Calculated properties

We ran hybrid DFT (HSE06) on Ag vacancy in chalcopyrite AgGaSe2 (space group I-42d) and found that its ε(0/1−) − Ev is 0.05 eV and its Ec − ε(0/1−) is 1.35 eV. When oxygen substituting for nitrogen in Ba₃Ir(CN)₃ (space group No. 176) is calculated with r²SCAN with HSE06 band edges (remark: further charges may be stable), the ε(1+/1−) − Ev is 0.86 eV. We ran hybrid DFT (HSE06) on aluminum substituting for titanium in Mg₆TiO₈ (space group No. 225) (remark: further charges may be stable) and found that its ε(0/1−) − Ev is 0.77 eV and its Ec − ε(0/1−) is 4.70 eV. We ran DD-RSH-CAM on interstitial H in beta-Y2Si2O7 (space group C2/m) and found that its ε(1+/1−) − Ev is 5.80 eV and its Ec − ε(1+/1−) is 2.83 eV.